Simulation summary

zinc tin nitride (Pmc2₁, orthorhombic) by HSE06 => calculated E_gap 1.32 eV
ZrCoGe (P4/nmm, tetragonal) by r2SCAN => crystal density 7.74 g/cm3, decomposition energy (negative if stable) 24 meV per atom, E_coh 5.42 eV atom⁻¹, Fermi-level density of states 0.43 per eV per atom